{"compound": "NaBaPdH3", "space_group": "P63/mmc", "method": "r2SCAN", "electron DOS effective mass [mₑ]": 2.2, "effective density of states at the conduction band edge at room temperature [cm⁻³]": 8e+19, "energy difference between the first and second conduction bands [eV]": 0.00, "m_h* [mₑ]": 0.90, "hole DOS effective mass [mₑ]": 1.9, "valence band effective density of states N_v at room temperature [cm⁻³]": 6.6e+19}